formula & symmetry & theory & result \\
\hline
Sr$_{2}$Zr$_{7}$O$_{16}$ & R$\bar{3}$ & Boltzmann equation in the hybrid HSE06 & share of the lattice thermal conductivity that is tunnelling between modes at 300 K by the Boltzmann equation in HSE06 12.60 %; ratio of the best direction's lattice thermal conductivity to the worst's at 300 K by the Boltzmann equation in HSE06 1.18; lattice thermal conductivity in HSE06 at 300 K in the worst direction 5.43 W/(m K); mean width of the phonons, as a share of their frequency, at 300 K by the Boltzmann equation in HSE06 2.42 %; mean lattice thermal conductivity at 300 K by the Boltzmann equation in HSE06 5.75 W/(m K) \\
baddeleyite-type niobium oxynitride & P2$_{1}$/c & Boltzmann equation in the hybrid HSE06 & share of the lattice thermal conductivity that is tunnelling between modes at 300 K by the Boltzmann equation in HSE06 1.85 %; ratio of the best direction's lattice thermal conductivity to the worst's at 300 K by the Boltzmann equation in HSE06 1.07; lattice thermal conductivity in its worst direction at 300 K by the Boltzmann equation in HSE06 19.75 W/(m K); mean width of the phonons, as a share of their frequency, at 300 K by the Boltzmann equation in HSE06 0.99 %; mean lattice thermal conductivity in HSE06 at 300 K 20.57 W/(m K) \\